According to r2SCAN, AuNiTe2 (space group R-3m) (on the lattice of AgNiTe2) has a D(E) averaged from about 0.2 eV below to about 0.2 eV above EF of 0.610 states/eV per atom, an average band velocity magnitude at EF of 6.524 10⁵ m/s, an orientationally averaged unscreened plasma frequency of 6.279 eV, a basal-plane Drude plasma energy ħω_p of 6.641 eV, an intraband plasma frequency ωp (E ∥ c) of 5.485 eV and a direction-averaged resistivity scaling figure of merit (ρ0λ) of 9.344 10⁻¹⁶ Ω m².
At the r2SCAN level, CaSc2Mg (space group P4mm, #99) shows a hyperbolic spectral bandwidth Δ(ħω) of 0.00 eV and a ⟨ε2^inter⟩ (800–2500 nm) of 33.
At the r2SCAN level, GaHf3N2 (space group P6_3/mmc, #194) shows a net spin moment of 0.00 μB per atom.
At the r²SCAN+U+rVV10 level, Tl3Mn2GeCl9 (space group P-3m1, #164) shows a spacing between the uppermost valence band and the next one of like spin of 1.04 eV.